DFT results

crystal; symmetry; theory; remark; result
Rb2Mn2USe6; C2/m; r2SCAN+rVV10; -; "cell volume (Z = 2) 635.4 Å³; volume per atom 28.88 Å³"
Pd8AgTe2; C2/m; r2SCAN; -; "cell volume 371.6 Å³; number of formula units Z 2"
δ-NaAsSe2; -; r2SCAN0; -; cell volume (64 atoms) 1712 Å³
cubic struvite analogue CsMgAsO4·6H2O; -; r2SCAN+rVV10; -; "cell volume (Z = 4) 1037 Å³; volume per atom 10.37 Å³"
C8H32B6CrO2; P21/c; r2SCAN+rVV10; "not the ground state; doubtful: the run may have ended in a false, metastable or unconverged electronic or spin state"; "cell volume 771.4 Å³; number of formula units Z 2"
Nd3NbO7; Cmcm; r2SCAN; -; cell volume (44 atoms) 630.1 Å³
OsBe2; I4/mmm; r2SCAN; -; "cell volume 61.02 Å³; number of atoms in the cell 6"
InGaSe2Te2; P1; HSE06; -; "cell volume 362.8 Å³; number of formula units Z 2"
BaSrZr2O6; Pmm2; LDA; -; "cell volume 140.3 Å³; number of atoms in the cell 10; volume per atom 14.03 Å³"
rock-salt SiC; Fm-3m; RPBE; -; "cell volume 68.19 Å³; number of formula units Z 4"
Fe3Ni2Pd3; Cmmm; PET-OMat-S (machine-learned potential); -; "cell volume 208.5 Å³; number of atoms in the cell 16; volume per atom 13.03 Å³"
BaSr3Ga8(SeO3)16; P1; HSE06; -; "cell volume 1073 Å³; number of formula units Z 1"
Pd3Cu2Ag2; C2/m; r2SCAN; -; cell volume (Z = 2) 204.7 Å³
TaAlN; P4/nmm; PET-OMAD-S (machine-learned potential); -; cell volume (6 atoms) 77.77 Å³
rock-salt VN; Fm-3m; GFN1-xTB (tight binding); -; "cell volume 66.66 Å³; number of atoms in the cell 8"
perovskite CaHfS3; -; r2SCAN+rVV10; -; "cell volume (Z = 4) 432.0 Å³; volume per atom 21.60 Å³"
CaTiO3; Pnma; MACE-MPA-0 (machine-learned potential); -; "cell volume 229.1 Å³; number of atoms in the cell 20"
Cu2HgBrCl2I; P1; r2SCAN; -; cell volume (7 atoms) 192.2 Å³
rock-salt ScN; Fm-3m; PBE; -; "cell volume 91.50 Å³; number of atoms in the cell 8"
CaZnWO5; P2_1/c; r2SCAN; -; "cell volume 491.2 Å³; number of formula units Z 4; volume per atom 15.35 Å³"
NiPt3GeSi3; Pm; r2SCAN; -; cell volume (8 atoms) 117.3 Å³
FeSe; Fm-3m; PBE; not the ground state; "cell volume 137.0 Å³; number of formula units Z 4"
TaSi2; Cmcm; LDA; -; "cell volume 175.0 Å³; number of formula units Z 4"
NbFe4Au; F-43m; PBEsol; -; cell volume (Z = 4) 301.5 Å³